First-principles data

Q: What does r2SCAN give for monoclinic CsAuF3 (space group C2/m, No. 12)?
A: The mean Bader basin volume (Cs) is 36.4 Å³, the mean Bader basin volume (Au) is 21.2 Å³ and the mean Bader basin volume (F) is 15.6 Å³.

Task: estimate the r2SCAN result for Ti3TaIn2 (space group P4/mmm).
Answer: energy of formation -0.19 eV per atom

Q: What does r2SCAN give for tetragonal Mn2Pd9Ga (space group P4/mmm, No. 123)?
A: The electrons per atom (filled shells, Ga 4p) is 2.0 and the band centre from the Fermi level (filled shells, Ga 4p) is -3.90 eV.

Q: What does r2SCAN+rVV10 give for Pu(SO4)(TeO3) (space group P21/c)?
A: The electron mass (along b) is 42 m_e.

Q: What does HSE06 with spin–orbit coupling give for the Ge–SiGe (Ge fraction 0.5) heterointerface, (110) orientation, at the in-plane lattice constant of Si?
A: The electron barrier from the first layer into the second is -0.034 eV, the hole barrier from the first layer into the second is 0.554 eV, the theoretical first layer's gap is 0.173 eV and the theoretical second layer's gap is 0.693 eV.

Q: What does r2SCAN give for tetragonal Ba2Cu2TeSeF2 (space group P4mm, No. 99)?
A: The electron mass (in the ab plane) is 0.29 m_e and the electron mass (along c) is 1.4 m_e.

Task: estimate the r2SCAN+rVV10 result for monoclinic KTl2OsBr8 (space group P2/m, No. 10).
Answer: energy above hull 76 meV/atom, cohesive energy 2.90 eV/atom, density 5.40 g/cm³ and formation energy with spin-orbit coupling -0.704 eV/atom

Q: What does r2SCAN+rVV10 give for Ta0.89Nb0.11O2.5 glass (remark: a learned potential made the glass)?
A: The density is 7.123 g/cm³, the Young's modulus is 91.246 GPa, the mean coordination of the cations is 5.613, the mean bond length is 1.955 Å and the formation energy is -3.006 eV/atom.

Q: What does r2SCAN give for tetragonal Y3Si6N11 (space group P4bm, No. 100)?
A: The hole Frohlich coupling is 2.64, the hole polaron binding is 187 meV, the hole polaron mass is 2.9 m_e and the mean longitudinal polar phonon is 69 meV.

Q: What does r2SCAN with spin–orbit coupling give for orthorhombic HfTaCo2 (space group Cmcm, No. 63)?
A: The orbital moments (spins along a, Hf) is -0.006 μB, the orbital moments (spins along a, Co) is 0.078 μB and the orbital moments (spins along c, Co) is 0.080 μB.

Q: What does r2SCAN+rVV10 give for rhombohedral CuZnTe2 (space group R3m, No. 160)?
A: The field gradient Vzz (Cu) is -1.76 ×10²¹ V/m², the field gradient's asymmetry (Cu) is 0.00, the quadrupole coupling size (Cu) is 9.39 MHz, the highest NQR line (Cu) is 4.69 MHz, the field gradient Vzz (Zn) is 0.18 ×10²¹ V/m² and the field gradient's asymmetry (Zn) is 0.00.

Task: estimate the r2SCAN with HSE06 band edges result for a substitutional O impurity at the N site in monoclinic LiN3 (space group C2/m, No. 12) (on the 4i (0.38, 0, 0.26) site).
Answer: zero phonon line (electron capture at charge 0) 2.72 eV, relaxation energy (electron capture at charge 0) 2.15 eV, mean phonon energy (electron capture at charge 0) 89 meV and classical barrier to nonradiative capture (electron capture at charge 0) 0.04 eV

Task: estimate the r2SCAN result for glassy Al12Mo51Y20Zr17 (remark: a learned potential made the glass; not converged).
Answer: thermopower at 300 K 0.8 μV/K

Q: What does r2SCAN give for monoclinic Sr2CdO2Br2 (space group C2/m, No. 12)?
A: The volume is 23.2 Å³ per atom.

Task: estimate the r2SCAN with hybrid band edges result for the GaTaO4/GaN interface (remark: a learned potential made the glass; this method failed a lab check: barrier for electrons).
Answer: electron barrier 1.713 eV

Task: estimate the r2SCAN+rVV10 result for As13Ge48Te39 glass (remark: a learned potential made the glass).
Answer: harmonic heat capacity (500 K) 0.261 J/(g K) and harmonic heat capacity (600 K) 0.262 J/(g K)

Q: What does MS2 give for tetragonal RhIrCu6 (space group P4/mmm, No. 123) (remark: doubtful)?
A: The density of states within about 0.2 eV of the Fermi level is 0.756 states/eV per atom.

Task: estimate the revTPSS result for tetragonal Zr2TaCo2 (space group I4/mmm, No. 139).
Answer: net moment 0.00 μB per atom

Q: What does HSE06 give for Mn4Co8ZnIn3 (space group Pm-3m) (-0.5% biaxial strain in the (110) plane)?
A: The theoretical band gap is 0.00 eV.

Q: What does r2SCAN give for PdCrTiO6 (space group P42nm) (at 300 K)?
A: The lattice thermal conductivity is 5.4 W/(m K), the isotopically pure lattice thermal conductivity is 5.4 W/(m K), the lattice thermal conductivity in 100 nm grains is 4.2 W/(m K), the lattice thermal diffusivity is 1.8 mm²/s, the isochoric heat capacity is 3.00 MJ/(m³ K) and the heat capacity weighted anharmonic linewidth percent of frequency is 2.9.

Q: What does PBE0 give for trigonal HfTi2S6 (space group P-31m, No. 162)?
A: The theoretical smallest direct gap is 2.265 eV.

Q: What does DD-r2SCANH with spin-orbit coupling give for Rb4NaGeO3(NH)(NH2) (space group P-1)?
A: The excess of the least direct gap over the band gap by DD-r2SCANH is 0.03 eV.

Task: estimate the r2SCAN result for tetragonal ordered MgSn0.5Si0.5N2 (space group I-42m, No. 121) (temp. 600 K).
Answer: lattice thermal conductivity (a) 23 W/(m K), lattice thermal conductivity (b) 23 W/(m K) and lattice thermal conductivity (c) 18 W/(m K)

Task: estimate the r2SCAN result for rhombohedral Ba3Ga(BO3)3 (space group R-3, No. 148).
Answer: highest phonon frequency 1323 cm-1, highest longitudinal phonon frequency at gamma 1309 cm-1, mean phonon frequency 462 cm-1, Debye temperature of the mean phonon frequency 886 K, widest phonon gap 245 cm-1 and zero point energy 85.9 meV/atom

Task: estimate the r2SCAN result for tetragonal TlSnSbO6 (space group P42nm, No. 102).
Answer: bulk over shear modulus 2.45, longitudinal sound speed 6.01 km/s, transverse sound speed 3.09 km/s, mean sound speed 3.46 km/s, Debye temperature 442 K and minimum lattice thermal conductivity 1.2 W/(m K)

Task: estimate the r2SCAN result for CoNi3Al4 (space group P4/mmm).
Answer: mean Bader basin volume (Co) 18.2 Å³, mean Bader basin volume (Ni) 17.6 Å³ and mean Bader basin volume (Al) 5.6 Å³

Task: estimate the HSE06 with spin–orbit coupling result for holes in ZnAl2GeN4 (space group I-42m).
Answer: Seebeck coefficient at 300 K (doping 1e+18 per cm³) 647 μV/K, Seebeck coefficient at 300 K (doping 1e+19 per cm³) 450 μV/K, Seebeck coefficient at 300 K (doping 1e+20 per cm³) 259 μV/K and Seebeck coefficient at 300 K (doping 1e+21 per cm³) 119 μV/K

Q: What does r2SCAN give for VNi12In3 (space group P4/mmm)?
A: The mean Bader basin volume (V) is 9.2 Å³, the mean Bader basin volume (Ni) is 11.9 Å³ and the mean Bader basin volume (In) is 14.0 Å³.

Task: estimate the SevenNet-l3i5 (machine-learned potential) result for hexagonal Pt5Ag (space group P-62m, No. 189).
Answer: lowest optical phonon at the zone centre (negative if imaginary) 61.55 cm⁻¹

Q: What does r2SCAN give for Ca3RuCu2 (space group P63/mcm)?
A: The net moment is 0.00 μB per atom.

Task: estimate the r2SCAN result for Y2Cu4Ge3Si (space group P-4m2).
Answer: permittivity at 633 nm (ε1) 2.6 and permittivity at 633 nm (ε2) 18

Q: What does r2SCAN give for tetragonal LaOF (space group P4/nmm)?
A: The mean on site force constant (La) is 212 N/m, the mean on site force constant (O) is 145 N/m and the mean on site force constant (F) is 64 N/m.